## In4N2PAs (space group I-4)
optB88-vdW results
cell volume V (Z = 2): 338.1 Å³

## Ca2SiS4 (space group Pnma)
r²SCAN results
volume of the unit cell (Z = 4): 692.2 Å³

## O3-NiO2
LDA+U results
volume of the conventional unit cell (hexagonal axes, 9 atoms): 88.84 Å³

## Rh2NiPtGe2 (space group P-4m2)
PET-OMat-S (machine-learned potential) results
unit-cell volume (6 atoms): 93.50 Å³
volume per atom: 15.58 Å³

## LiScTe2 (space group Pmma, #51)
r²SCAN results
unit cell volume (8 atoms): 209.4 Å³

## ZnBeSe2 (space group Pmn21, #31)
r2SCAN+rVV10 results
unit cell volume (16 atoms): 315.2 Å³

## Fr2AgScBr2Cl4 (space group I4/mmm, #139)
AM05 results
unit cell volume: 614.0 Å³
number of formula units Z: 2
volume per atom: 30.70 Å³

## TaNbSi4 (space group P2)
GGA-PBEsol results
unit cell volume: 258.2 Å³
number of formula units Z: 3

## Nb3C3Sb (space group P4/mmm, #123)
r²SCAN results
unit-cell volume (Z = 11): 1082 Å³

## CuSi23O48 (space group C2, #5)
r²SCAN results
volume of the conventional unit cell: 1823 Å³
number of formula units Z: 2

## SrMgZn11 (space group C2/m, #12)
r²SCAN results
unit cell volume: 428.5 Å³
number of atoms in the cell: 26

## Cs3CoO3I (space group P-1, #2)
r2SCAN+U+rVV10 results
cell volume: 450.2 Å³
number of formula units Z: 2

## Ti3NiAl2O (space group Fd-3m, #227)
r²SCAN results
volume of the unit cell (112 atoms): 1450 Å³

## ScCr4C4 (space group I4/m, #87)
GGA-PBEsol results
unit-cell volume (Z = 2): 178.7 Å³

## CaTe (space group P63/mmc, #194)
vdW-DF-C09 results
volume of the unit cell (4 atoms): 125.7 Å³

## VNbO4 (space group Cmmm, #65)
MACE-MPA-0 (machine-learned potential) results
conventional cell volume (Z = 2): 139.7 Å³

## Mg8IrSn2 (space group Immm, #71)
r²SCAN results
conventional cell volume (Z = 2): 465.1 Å³

## Sc2InGaN4 (space group I4/mmm, #139)
GGA-PBEsol results
unit-cell volume: 180.6 Å³
number of atoms in the cell: 16

## NiMnV4O12 (space group C2, #5)
r2SCAN+U results
cell volume V: 487.8 Å³
number of formula units Z: 2

## CBiO3 (space group R-3m)
HSE06+D3 results
volume of the conventional unit cell (hexagonal axes, Z = 6): 415.5 Å³

## HfTiS2Se2 (space group P2/m, #10)
rVV10 results
volume of the conventional unit cell: 136.6 Å³
number of formula units Z: 1

## Co4CuSe8 (space group F-43m, #216)
r²SCAN results
unit-cell volume: 963.5 Å³
number of formula units Z: 4
volume per atom: 18.53 Å³

## BaPdAs (space group P-6m2)
HSE results
unit cell volume: 78.47 Å³
number of formula units Z: 1

## FeCl2F (space group Immm, #71)
r2SCAN+rVV10 results
unit cell volume: 308.6 Å³
number of atoms in the cell: 16

## GeC (space group R3m, #160)
GFN1-xTB (tight binding) results
unit cell volume (hexagonal axes): 521.7 Å³
number of atoms in the cell: 42

## In5As3Sb2 (space group R3m)
GGA-PBEsol results
conventional cell volume (hexagonal axes): 920.9 Å³
number of formula units Z: 3

## Co2MnSiO6 (space group P-1)
r2SCAN+U results
unit cell volume: 804.0 Å³
number of formula units Z: 8

## Pd2Al (space group Pnma, #62)
PET-OMAD-S (machine-learned potential) results
cell volume (12 atoms): 169.6 Å³
volume per atom: 14.13 Å³

## NaBi2InO6 (space group R3)
r²SCAN results
cell volume V (hexagonal axes, Z = 6): 823.8 Å³

## RuPd3Pt2Si3 (space group Amm2, #38)
PET-OMat-S (machine-learned potential) results
unit cell volume: 262.7 Å³
number of atoms in the cell: 18

## Mn2Al (space group I4/mcm, #140)
mBEEF results
remark: not the ground state; doubtful
unit-cell volume (Z = 4): 142.5 Å³
volume per atom: 11.87 Å³

## La2AgAuIn2Ga4 (space group C2, #5)
SevenNet-0 (machine-learned potential) results
unit-cell volume (Z = 2): 455.8 Å³